{"compound": "rhombohedral LiNaNbO6Ta", "space_group": "R3", "method": "PW91", "unit cell volume (hexagonal axes) [Å³]": 349.7, "number of atoms in the cell": 30}
{"compound": "orthorhombic BiK4Rb2Sb", "space_group": "Amm2", "method": "r2SCAN meta-GGA", "unit-cell volume [Å³]": 748.3, "number of atoms in the cell": 16}
{"compound": "monoclinic S6Sr2Tl3U", "space_group": "C2/m", "method": "r2SCAN+rVV10", "volume of the unit cell [Å³]": 666.7, "number of formula units Z": 2}
{"compound": "HfZrNbVN4", "space_group": "P1", "method": "GGA-PBEsol", "cell volume (Z = 2) [Å³]": 171.6}
{"compound": "trigonal BiLaO3", "space_group": "P-3m1", "method": "MACE-MPA-0 (machine-learned potential)", "unit-cell volume (10 atoms) [Å³]": 161.5}
{"compound": "trigonal Br2CdCl6Ga2", "space_group": "P-3", "method": "r2SCAN+rVV10", "cell volume [Å³]": 318.8, "number of formula units Z": 1}
{"compound": "monoclinic MgSc3SnZr3", "space_group": "Pm", "method": "HSE06 hybrid DFT", "unit cell volume (8 atoms) [Å³]": 182.8}
{"compound": "triclinic AlGa3Se6", "space_group": "P1", "method": "GGA-PBEsol", "conventional cell volume [Å³]": 245.1, "number of formula units Z": 1}